DFT results

* francisite-type BiCu$_3$O$_8$Se$_2$I: r2SCAN+rVV10 volume 15.0 Å³/atom
* ZrPtBa$_2$O$_6$ (Fm$\bar{3}$m, no. 225), $\mathrm{Cr_{Zr}}$ defect: r2SCAN with HSE06 band edges (remark: further charges may be stable) transition level above valence band (+2/+1) 0.56 eV, transition level below conduction band (+2/+1) 2.75 eV, transition level above valence band (+1/0) 0.88 eV, transition level below conduction band (+1/0) 2.44 eV, transition level above valence band (0/-1) 1.31 eV, transition level below conduction band (0/-1) 2.00 eV
* N-terminated diamond(001) covered by WIr$_3$: r2SCAN meta-GGA interface energy 4.70 J/m²
* Ga$_2$YLaO$_6$ (Pmc2$_1$, no. 26): r2SCAN meta-GGA mean phonon frequency (La) 142 cm-1, mean phonon frequency (Y) 175 cm-1, mean phonon frequency (Ga) 237 cm-1, mean phonon frequency (O) 415 cm-1
* RuNiAl12 (Amm2), neutral Ni interstitial, 28-atom cell: OFR2 density of states within about 0.4 eV of the Fermi level 0.390 states/eV per atom
* NiCoCaSi$_2$ (I$\bar{4}$, no. 82): DFT (PBEsol) density of states within about 0.4 eV of the Fermi level 0.599 states/eV per atom, spin polarisation near the Fermi level 0.36 %, largest spin moment on one atom 0.260 μB, energy relative to the I-4m2 order -9.182 meV/atom
* Rh$_3$SrSi$_2$ (Imma, no. 74): r2SCAN meta-GGA interband ε2 (3 eV) 9.1, interband ε2 (5 eV) 6.9
* PbZnS2 (Pmn21): rVV10 lowest optical phonon at the zone centre (negative if imaginary) 16.89 cm⁻¹